DFT results

We ran r2SCAN+U on pyroxene NaGe2VO6 and found that its net spin moment is 0.00 μB per atom.
When AgV4S8 [F-43m] is calculated with r2SCAN, the net spin moment is 0.41 μB per atom.
We ran r2SCAN on Zn12As7Te2 [C2/m] and found that its net spin moment is 0.00 μB per atom.
We ran r2SCAN on Y2O2(O2) [C2/m] and found that its net spin moment is 0.00 μB per atom.
We ran r2SCAN+U on Cu3(SeO3)2Cl2 [P-1] and found that its net spin moment is 0.00 μB per atom.
When Li3MnTi2Se6 [P-1] is calculated with r2SCAN, the net spin moment is 0.00 μB per atom.
When Cs2NiFeS4 [Fddd] is calculated with r2SCAN+rVV10, the net spin moment is 0.00 μB per atom.
We ran r2SCAN+rVV10 on MgNiFeSnSe4 [Pmm2] (remark: the magnetic order is undecided) and found that its net spin moment is 0.04 μB per atom.
When Cr2SiO4 [Fddd] is calculated with r2SCAN+U, the net spin moment is 0.00 μB per atom.
We ran r2SCAN on Ti6V6N11 [C2/m] (remark: the magnetic order is undecided) and found that its net spin moment is 0.08 μB per atom.
We ran r2SCAN+D4 on Ag10Si4O13 [P-1] and found that its net spin moment is 0.00 μB per atom.
When Rb2YZn3F12 [R-3m] is calculated with r2SCAN, the net spin moment is 0.00 μB per atom.
We ran r2SCAN+rVV10 on PbMg(CO3)2 [R-3] and found that its net spin moment is 0.00 μB per atom.
We ran r2SCAN on Sc5Zr [P-62m] and found that its net spin moment is 0.06 μB per atom.
When Cs2VI5Cl [Cm] is calculated with r2SCAN+U+rVV10, the net spin moment is 0.11 μB per atom.
Experiment gives MnCo2Ge (Fm-3m) a saturation moment per atom of 1.27 μB (magnetisation measurement). We ran LDA on MnCo2Ge [Fm-3m] and found that its net spin moment is 1.25 μB per atom.
When KSrBiTeO6 [Pc] is calculated with r2SCAN, the net spin moment is 0.00 μB per atom.
We ran r2SCAN+U on NaUGeO5 [C2/c] and found that its net spin moment is 0.00 μB per atom.
We ran r2SCAN on LiCa2RuO6 [I4/m] and found that its net spin moment is 0.10 μB per atom.
We ran r2SCAN on MnAuNiAl [Pmmm] (remark: not the ground state; doubtful: it relaxed to a cell whose proportions differ from the given one's by over 8%) and found that its net spin moment is 1.13 μB per atom.
When ScTa2Os4IrB2 [P4/mbm] is calculated with r2SCAN, the net spin moment is 0.00 μB per atom.
When CuTi3V2(PO4)6 [P1] is calculated with r2SCAN+U, the net spin moment is 0.14 μB per atom.
We ran MS0 on W3VCrN5 [R3m] (remark: not the ground state) and found that its net spin moment is 0.48 μB per atom.
When YVOSe2 [C2/m] (at 2.5 GPa) is calculated with HSE06, the net spin moment is 0.40 μB per atom.
We ran r2SCAN+rVV10 on Hf3Te5 [P-3] and found that its net spin moment is 0.00 μB per atom.
When Ni9N [P4/mmm] is calculated with r2SCAN (remark: the magnetic order is undecided), the net spin moment is 0.54 μB per atom.
We ran r2SCAN+U on AgNiTc2O8 [C2/m] and found that its net spin moment is 0.08 μB per atom.
When K2Ac2NpS6 [C2/m] is calculated with r2SCAN+rVV10, the net spin moment is 0.27 μB per atom.
When LaNi12 [I4/mmm] is calculated with r2SCAN, the net spin moment is 0.54 μB per atom.
When K3UNb2O9 [P-3m1] is calculated with r2SCAN+U, the net spin moment is 0.07 μB per atom.
We ran r2SCAN+U on GeW6O18 [Amm2] and found that its net spin moment is 0.00 μB per atom.
We ran r2SCAN+rVV10 on C16H19CrS2 [P-1] and found that its net spin moment is 0.00 μB per atom.